{"formula": "ZrTaNb", "sg": "I4mm", "xc": "GGA-PBEsol", "cell volume [Å³]": 114.5, "number of formula units Z": 2}
{"formula": "CaBaPH", "sg": "R3m", "xc": "r2SCAN+rVV10", "cell volume (hexagonal axes, Z = 3) [Å³]": 316.7, "volume per atom [Å³]": 26.39}
{"formula": "Li7C3N9", "sg": "P-1", "xc": "r²SCAN", "cell volume [Å³]": 213.4, "number of atoms in the cell": 19}
{"formula": "Ca3Ti2O7", "sg": "Cmc21", "xc": "r²SCAN", "cell volume [Å³]": 570.7, "number of atoms in the cell": 48, "volume per atom [Å³]": 11.89}
{"formula": "HfW2MoN4", "sg": "P-3m1", "xc": "GGA-PBEsol", "cell volume [Å³]": 82.19, "number of atoms in the cell": 8}
{"formula": "InEu2N", "sg": "Cmcm", "xc": "r²SCAN", "cell volume (Z = 4) [Å³]": 369.0, "volume per atom [Å³]": 23.06}
{"formula": "Pt3Zr3Ge2C", "sg": "I-4m2", "xc": "r2SCAN+rVV10", "cell volume [Å³]": 332.9, "number of formula units Z": 2}
{"formula": "MgPt3O6", "sg": "Cmmm", "xc": "r²SCAN", "cell volume [Å³]": 224.0, "number of formula units Z": 2}
{"formula": "UIrSi", "sg": "Pnma", "xc": "r2SCAN+rVV10", "cell volume [Å³]": 217.6, "number of formula units Z": 4}
{"formula": "PdSbF6", "sg": "Fm-3m", "xc": "GGA-PBEsol", "cell volume (Z = 4) [Å³]": 574.9}
{"formula": "ZrKCs2OBr5", "sg": "I4mm", "xc": "r²SCAN", "cell volume (Z = 2) [Å³]": 708.7}
{"formula": "SmPd5Au4", "sg": "P4/m", "xc": "r²SCAN", "cell volume (10 atoms) [Å³]": 171.0}
{"formula": "MoYB4", "sg": "Pbam", "xc": "r2SCAN+rVV10", "cell volume (24 atoms) [Å³]": 253.0}
{"formula": "DyNiSn", "sg": "Pnma", "xc": "r²SCAN", "cell volume [Å³]": 240.8, "number of atoms in the cell": 12}
{"formula": "C16 Zr2Ni", "sg": "I4/mcm", "xc": "r²SCAN", "cell volume (Z = 4) [Å³]": 219.7}
{"formula": "MnNi3Pd", "sg": "I4mm", "xc": "MACE-MPA-0 (machine-learned potential)", "cell volume (Z = 2) [Å³]": 123.8}
{"formula": "bcc Au", "xc": "EAM (force field)", "cell volume [Å³]": 34.51, "number of atoms in the cell": 2}
{"formula": "CuAg5", "sg": "P4/mmm", "xc": "r²SCAN", "cell volume [Å³]": 97.87, "number of formula units Z": 1}
{"formula": "ZrTiSnS6", "sg": "R3", "xc": "rev-vdW-DF2", "cell volume (hexagonal axes, Z = 3) [Å³]": 583.2}
{"formula": "AuPtFe2", "sg": "Pmmm", "xc": "r²SCAN", "cell volume (4 atoms) [Å³]": 57.84, "volume per atom [Å³]": 14.46}
{"formula": "BaPdN", "sg": "P42/mmc", "xc": "MACE-MPA-0 (machine-learned potential)", "cell volume (6 atoms) [Å³]": 130.2}
{"formula": "NiY2Si3", "sg": "Fmmm", "xc": "r²SCAN", "cell volume (Z = 8) [Å³]": 886.1, "volume per atom [Å³]": 18.46}
{"formula": "Ca2AgCu6Pt7O24", "sg": "P-1", "xc": "r2SCAN+U", "cell volume (Z = 1) [Å³]": 422.8}
{"formula": "AlPO4", "sg": "I-4", "xc": "r²SCAN", "cell volume [Å³]": 184.2, "number of formula units Z": 2, "volume per atom [Å³]": 15.35}
{"formula": "MnMo2Hf", "sg": "P1", "xc": "r²SCAN", "cell volume [Å³]": 1093, "number of atoms in the cell": 64}
{"formula": "InZn2CuS4", "sg": "Pmn2_1", "xc": "r²SCAN", "cell volume [Å³]": 326.7, "number of atoms in the cell": 16}
{"formula": "SnHgPb3S5", "sg": "R3m", "xc": "PET-OMat-S (machine-learned potential)", "cell volume (hexagonal axes) [Å³]": 765.4, "number of formula units Z": 3}
{"formula": "Al2La2Se3S", "sg": "Cm", "xc": "BEEF-vdW", "cell volume (16 atoms) [Å³]": 398.2}
{"formula": "Cu2InGaTe4", "sg": "I-42m", "xc": "r2SCAN+D3(BJ)-ATM", "cell volume [Å³]": 454.2, "number of formula units Z": 2}
{"formula": "ilmenite-type TaLiO3", "sg": "R-3", "xc": "r²SCAN", "cell volume (hexagonal axes) [Å³]": 335.1, "number of formula units Z": 6, "volume per atom [Å³]": 11.17}
{"formula": "Hf2SnBa3O9", "sg": "P4/mmm", "xc": "r²SCAN", "cell volume (Z = 1) [Å³]": 216.3}
{"formula": "SnSi3", "sg": "Cm", "xc": "TM", "cell volume [Å³]": 184.5, "number of formula units Z": 2}